* Ag2BaSnS4(010) (I222) on InSe(0001) (R3m): r2SCAN+rVV10 work of separation per unit area 0.219 J/m², minimum interfacial distance 3.47 angstrom, interface dipole potential step ΔV 0.199 eV
* Ac(CN2)F in #11: HSE06 calculated band gap 4.70 eV
* Au6Zn5Al in #12: r²SCAN density of electronic states at ε_F 0.21 per eV per atom
* Ce3AsS5Cl2 in #9: r²SCAN E_hull 0.0 meV per atom, cohesive energy 4.93 eV per atom, calculated density 4.46 g/cm3
* Co5Al4Ge in #123: r²SCAN (remark: metallic, and in good metals electrons carry most of the heat) B/G ratio 1.67, speed of longitudinal sound waves 6.92 km/s, shear-wave speed c_s 4.00 km/s, Debye-averaged speed of sound 4.44 km/s, T_Debye 585 K, minimal lattice thermal conductivity (k_min) 1.6 W m⁻¹ K⁻¹
* K6GaAs3 in #11: r2SCAN+rVV10 VB1–VB2 splitting 0.08 eV
* Ba3Sr3As2PBr3 in #8: PBEsol+D3(BJ) calculated band gap 1.29 eV
* TaNi9Al2 in P4/mmm: r²SCAN n(Ta 5d) per atom summed over filled states 4.1, centre of gravity of the occupied Ta 5d states with respect to the Fermi energy -3.68 eV, n(Ni 3d) per atom summed over filled states 8.9, centre of gravity of the occupied Ni 3d states with respect to the Fermi energy -2.10 eV, n(Al 3p) per atom summed over filled states 2.4, centre of gravity of the occupied Al 3p states with respect to the Fermi energy -4.31 eV